Simulation summary

S6 Sn2 Te1 (No. 162), p-type carriers / HSE06 with spin–orbit coupling / peak τ-scaled power factor σS²/τ at 300 K: 6.0 ×10¹⁰ W/(m K² s) / peak τ-scaled power factor σS²/τ at 600 K: 18 ×10¹⁰ W/(m K² s) / peak τ-scaled power factor σS²/τ at 900 K: 33 ×10¹⁰ W/(m K² s)
Ag1 La5 Se8 (No. 82), p-type carriers / HSE06 with spin–orbit coupling / peak τ-scaled power factor σS²/τ at 300 K: 13 ×10¹⁰ W/(m K² s) / peak τ-scaled power factor σS²/τ at 600 K: 19 ×10¹⁰ W/(m K² s) / peak τ-scaled power factor σS²/τ at 900 K: 19 ×10¹⁰ W/(m K² s)
Ag2 S6 Sc2 Ti1 (No. 162), mobile electrons / HSE06 with spin–orbit coupling / peak τ-scaled power factor σS²/τ at 300 K: 14 ×10¹⁰ W/(m K² s) / peak τ-scaled power factor σS²/τ at 600 K: 32 ×10¹⁰ W/(m K² s) / peak τ-scaled power factor σS²/τ at 900 K: 46 ×10¹⁰ W/(m K² s)
CsNdS2 (R-3m), holes / HSE / peak τ-scaled power factor σS²/τ at 300 K: 15 ×10¹⁰ W/(m K² s) / peak τ-scaled power factor σS²/τ at 600 K: 42 ×10¹⁰ W/(m K² s) / peak τ-scaled power factor σS²/τ at 900 K: 63 ×10¹⁰ W/(m K² s)
Au1 Ba2 In1 O4 (No. 123), p-type carriers / r2SCAN with spin–orbit coupling / peak τ-scaled power factor σS²/τ at 300 K: 16 ×10¹⁰ W/(m K² s) / peak τ-scaled power factor σS²/τ at 600 K: 27 ×10¹⁰ W/(m K² s) / peak τ-scaled power factor σS²/τ at 900 K: 30 ×10¹⁰ W/(m K² s)
As1 La1 Te1 (No. 62), p-type carriers / r2SCAN with spin–orbit coupling (remark: The undoped crystal's own electrons and holes change the coefficient by 10 μV/K or more up to 10¹⁸ per cm³ at 300 K, up to 10¹⁹ at 600 K and up to 10²⁰ at 900 K, and the second set's often at heavier doping and lower temperature too. Those values hang on the gap, and on giving electrons and holes the same relaxation time. r2SCAN usually makes a gap too narrow. HSE06 gives these bands a gap of 0.39 eV) / peak τ-scaled power factor σS²/τ at 300 K: 11 ×10¹⁰ W/(m K² s) / peak τ-scaled power factor σS²/τ at 600 K: 21 ×10¹⁰ W/(m K² s) / peak τ-scaled power factor σS²/τ at 900 K: 29 ×10¹⁰ W/(m K² s)
N2 S1 Zr2 (No. 194), p-type carriers / r2SCAN with spin–orbit coupling (remark: The undoped crystal's own electrons and holes change the coefficient by 10 μV/K or more up to 10¹⁸ per cm³ at 900 K, and the second set's often at heavier doping and lower temperature too. Those values hang on the gap, and on giving electrons and holes the same relaxation time. r2SCAN usually makes a gap too narrow. HSE06 gives these bands a gap of 1.43 eV) / peak τ-scaled power factor σS²/τ at 300 K: 2.9 ×10¹⁰ W/(m K² s) / peak τ-scaled power factor σS²/τ at 600 K: 6.8 ×10¹⁰ W/(m K² s)
Ag1 Ga1 S3 Zn1 (No. 8), mobile electrons / r2SCAN with spin–orbit coupling / peak thermoelectric power factor per relaxation time at 900 K for a thermopower magnitude of 100 μV/K or more: 8.8 ×10¹⁰ W/(m K² s)
B2 Ba1 Se6 (No. 64), p-type carriers / r2SCAN with spin–orbit coupling / peak τ-scaled power factor σS²/τ at 300 K: 4.3 ×10¹⁰ W/(m K² s) / peak τ-scaled power factor σS²/τ at 600 K: 12 ×10¹⁰ W/(m K² s) / peak τ-scaled power factor σS²/τ at 900 K: 16 ×10¹⁰ W/(m K² s)
Mg3TiO2(BO3)2 (Pmc21), electrons / r2SCAN with spin–orbit coupling (remark: The electrons are so heavy that they may hop rather than move in bands, which the calculation assumes) / peak τ-scaled power factor σS²/τ at 300 K: 6.2 ×10¹⁰ W/(m K² s) / peak τ-scaled power factor σS²/τ at 600 K: 6.1 ×10¹⁰ W/(m K² s) / peak τ-scaled power factor σS²/τ at 900 K: 5.5 ×10¹⁰ W/(m K² s)
chalcopyrite zinc tin phosphide, p-type carriers / HSE06 with spin–orbit coupling / peak thermoelectric power factor per relaxation time at 300 K for a thermopower magnitude of 100 μV/K or more: 13 ×10¹⁰ W/(m K² s)
Be2 Cu1 Ga1 Se4 (No. 121), p-type carriers / HSE06 with spin–orbit coupling / peak thermoelectric power factor per relaxation time at 300 K for a thermopower magnitude of 100 μV/K or more: 8.4 ×10¹⁰ W/(m K² s)
Cu2WTe4 (I-42m), holes / r2SCAN with spin–orbit coupling (remark: The undoped crystal's own electrons and holes change the coefficient by 10 μV/K or more up to 10¹⁸ per cm³ at 600 K and up to 10¹⁹ at 900 K, and the second set's often at heavier doping and lower temperature too. Those values hang on the gap, and on giving electrons and holes the same relaxation time. r2SCAN usually makes a gap too narrow. HSE06 gives these bands a gap of 0.95 eV) / peak τ-scaled power factor σS²/τ at 300 K: 7.3 ×10¹⁰ W/(m K² s) / peak τ-scaled power factor σS²/τ at 600 K: 19 ×10¹⁰ W/(m K² s) / peak τ-scaled power factor σS²/τ at 900 K: 34 ×10¹⁰ W/(m K² s)
Cu2 Se2 Si1 Te2 Zn1 (No. 5), p-type carriers / r2SCAN with spin–orbit coupling (remark: The undoped crystal's own electrons and holes change the coefficient by 10 μV/K or more up to 10¹⁸ per cm³ at 600 K and up to 10¹⁹ at 900 K, and the second set's often at heavier doping and lower temperature too. Those values, of which some even have their sign reversed, hang on the gap, and on giving electrons and holes the same relaxation time. r2SCAN usually makes a gap too narrow. HSE06 gives these bands a gap of 1.24 eV) / peak thermoelectric power factor per relaxation time at 300 K for a thermopower magnitude of 100 μV/K or more: 7.5 ×10¹⁰ W/(m K² s)
Ag1 Cu1 Ga2 Se2 Te2 (No. 5), mobile electrons / r2SCAN with spin–orbit coupling (remark: The undoped crystal's own electrons and holes change the coefficient by 10 μV/K or more up to 10¹⁸ per cm³ at 900 K, and the second set's often at heavier doping and lower temperature too. Those values hang on the gap, and on giving electrons and holes the same relaxation time. r2SCAN usually makes a gap too narrow. HSE06 gives these bands a gap of 1.07 eV) / peak thermoelectric power factor per relaxation time at 300 K for a thermopower magnitude of 100 μV/K or more: 1.0 ×10¹⁰ W/(m K² s) / peak thermoelectric power factor per relaxation time at 600 K for a thermopower magnitude of 100 μV/K or more: 3.2 ×10¹⁰ W/(m K² s) / peak thermoelectric power factor per relaxation time at 900 K for a thermopower magnitude of 100 μV/K or more: 14 ×10¹⁰ W/(m K² s)
alpha-ZrNI (Pmmn), holes / r2SCAN with spin–orbit coupling / peak thermoelectric power factor per relaxation time at 300 K for a thermopower magnitude of 100 μV/K or more: 4.2 ×10¹⁰ W/(m K² s)
Ba4 N4 Zr1 (No. 2), mobile electrons / r2SCAN with spin–orbit coupling / peak τ-scaled power factor σS²/τ at 300 K: 5.9 ×10¹⁰ W/(m K² s) / peak τ-scaled power factor σS²/τ at 600 K: 14 ×10¹⁰ W/(m K² s) / peak τ-scaled power factor σS²/τ at 900 K: 21 ×10¹⁰ W/(m K² s)
As1 Nd1 O1 Zn1 (No. 129), mobile electrons / r2SCAN with spin–orbit coupling / peak τ-scaled power factor σS²/τ at 300 K: 7.5 ×10¹⁰ W/(m K² s) / peak τ-scaled power factor σS²/τ at 600 K: 30 ×10¹⁰ W/(m K² s) / peak τ-scaled power factor σS²/τ at 900 K: 63 ×10¹⁰ W/(m K² s)
silver gallium oxide (AgGaO2) (No. 33), p-type carriers / HSE06 with spin–orbit coupling (remark: The holes are so heavy that they may hop rather than move in bands, which the calculation assumes) / peak τ-scaled power factor σS²/τ at 300 K: 15 ×10¹⁰ W/(m K² s) / peak τ-scaled power factor σS²/τ at 600 K: 19 ×10¹⁰ W/(m K² s) / peak τ-scaled power factor σS²/τ at 900 K: 19 ×10¹⁰ W/(m K² s)
calcium orthostannate (Ca2SnO4) (No. 55), mobile electrons / HSE06 with spin–orbit coupling / peak τ-scaled power factor σS²/τ at 300 K: 2.6 ×10¹⁰ W/(m K² s) / peak τ-scaled power factor σS²/τ at 600 K: 7.2 ×10¹⁰ W/(m K² s) / peak τ-scaled power factor σS²/τ at 900 K: 13 ×10¹⁰ W/(m K² s)
15R-SiC (R3m), electrons / HSE06 with spin–orbit coupling / peak τ-scaled power factor σS²/τ at 300 K: 8.5 ×10¹⁰ W/(m K² s) / peak τ-scaled power factor σS²/τ at 600 K: 23 ×10¹⁰ W/(m K² s) / peak τ-scaled power factor σS²/τ at 900 K: 40 ×10¹⁰ W/(m K² s)
H1 Na1 O8 P2 Zn2 (No. 2), p-type carriers / r2SCAN with spin–orbit coupling (remark: The holes are so heavy that they may hop rather than move in bands, which the calculation assumes) / peak τ-scaled power factor σS²/τ at 300 K: 6.0 ×10¹⁰ W/(m K² s) / peak τ-scaled power factor σS²/τ at 600 K: 6.6 ×10¹⁰ W/(m K² s) / peak τ-scaled power factor σS²/τ at 900 K: 6.9 ×10¹⁰ W/(m K² s)
B1 Ca1 N1 Pd1 (No. 129), p-type carriers / HSE06 with spin–orbit coupling / peak τ-scaled power factor σS²/τ at 300 K: 28 ×10¹⁰ W/(m K² s) / peak τ-scaled power factor σS²/τ at 600 K: 62 ×10¹⁰ W/(m K² s) / peak τ-scaled power factor σS²/τ at 900 K: 94 ×10¹⁰ W/(m K² s)
Mg4 Se5 Zn1 (No. 160), mobile electrons / HSE06 with spin–orbit coupling / peak τ-scaled power factor σS²/τ at 300 K: 1.8 ×10¹⁰ W/(m K² s) / peak τ-scaled power factor σS²/τ at 600 K: 4.9 ×10¹⁰ W/(m K² s) / peak τ-scaled power factor σS²/τ at 900 K: 8.2 ×10¹⁰ W/(m K² s)